First-principles data

Cu2GaBSe4 (#82) by r²SCAN -> stiffness matrix element C16 -1.1 GPa
Ba2Ag2TeSF2 (#99) by r²SCAN -> stiffness matrix element C11 96.2 GPa, stiffness matrix element C12 26.4 GPa, stiffness matrix element C13 41.1 GPa, stiffness matrix element C33 60.2 GPa, stiffness matrix element C44 28.6 GPa, stiffness matrix element C66 17.9 GPa